Formula, Space group, System, Method, Remark, Result
TiCrGeC, "P-3m1, trigonal", -, DFT (r2SCAN), -, "electrons per atom (filled shells, Ti 3d) 2.9; band centre from the Fermi level (filled shells, Ti 3d) -2.73 eV; electrons per atom (filled shells, Cr 3d) 5.0; band centre from the Fermi level (filled shells, Cr 3d) -2.72 eV; electrons per atom (filled shells, Ge 4s) 1.5; band centre from the Fermi level (filled shells, Ge 4s) -8.80 eV"
BaLa2In2S7, "Pbam, orthorhombic", p-type conduction, r2SCAN+SOC, -, highest power factor over relaxation time (300 K) 13 ×10¹⁰ W/(m K² s)
spinel Ni2GeO4, -, -, r2SCAN+U, -, calculated band gap 2.8 eV
NbMoSi4, "P4/mmm, tetragonal", -, DFT (r2SCAN), -, volume 14 Å³ per atom
FePd4Cu3, "P4/mmm, tetragonal", -, DFT (r2SCAN), -, shear modulus 52.1 GPa; Young's modulus 142 GPa; Poisson ratio 0.37; density 10.4 g/cm³; hydrostatic bulk modulus 176 GPa; universal anisotropy index 5.5
Ca2Ge7O16, "P-4b2, tetragonal", "Al on the Ge site, on the 4g position, fractional coordinates 0.37, 0.87, 0", r2SCAN with HSE06 band edges, -, zero phonon line (electron capture at charge 0) 3.37 eV; relaxation energy (electron capture at charge 0) 1.29 eV; mean phonon energy (electron capture at charge 0) 62 meV; lower bound on the Huang Rhys factor (electron capture at charge 0) 20.9; classical barrier to nonradiative capture (electron capture at charge 0) 0.83 eV; emission peak if radiative (electron capture at charge 0) 2.08 eV
BaLaCrO4, "I4mm, tetragonal", -, r2SCAN+U, without LO-TO splitting, highest zone-center phonon 565 cm⁻¹
LuAu2, "I4/mmm, tetragonal", -, hybrid DFT (HSE06), -, formation energy -0.9 eV per atom
rock-salt InN, Fm-3m, "+1% uniaxial strain along [111], other dimensions held", PET-OMAD-S (machine-learned potential), -, "energy relative to the unstrained cell 1.280 meV/atom; uniaxial stress, positive in tension 3.226 GPa"
KCuInCl6, "C2, monoclinic", -, r2SCAN+U+rVV10, -, energy above hull 23 meV/atom; density 2.96 g/cm³
Cu15Zn4In, "P4/mmm, tetragonal", -, DFT (r2SCAN), -, volume 12 Å³ per atom
RuAg4, "R-3m, rhombohedral", at the lattice parameters of RuPt4, DFT (r2SCAN), -, lowest optical phonon at the zone centre (negative if imaginary) 58.01 cm⁻¹
BaAgInP2, C2/m, -, hybrid DFT (HSE06), -, calculated least direct gap 0.83 eV; calculated band gap with spin-orbit coupling 0.65 eV
SrMg4AsP7, "P1, triclinic", -, hybrid DFT (HSE06), -, calculated band gap 1.4 eV
Ti3RhC2, P63/mmc, -, DFT (r2SCAN), "metallic, and in good metals electrons carry most of the heat", bulk over shear modulus 2.30; longitudinal sound speed 7.43 km/s; transverse sound speed 3.90 km/s; mean sound speed 4.36 km/s; Debye temperature 569 K; minimum lattice thermal conductivity 1.6 W/(m K)
Sc8Ru2Au, Imm2, -, DFT (r2SCAN), -, absorption of a small sphere in water (400 to 700 nm) 13 μm²/μm³; absorption of a small sphere in water (700 to 1350 nm) 4.1 μm²/μm³